Crystal & Space group & Case & Theory & Result \\
\hline
Pd₄Au₃ & - & slab model of the (001) surface, parent-cubic {110} orientation, thickness of about 10 Å, with replacement of the outermost palladium by platinum & OFR2 & work function 5.17 eV \\
Cu₃CdTi₄O₁₂ & Im3̄, #204 & - & DFT (r2SCAN) & mean on site force constant (Cu) 207 N/m; mean on site force constant (Cd) 71 N/m; mean on site force constant (Ti) 263 N/m; mean on site force constant (O) 193 N/m \\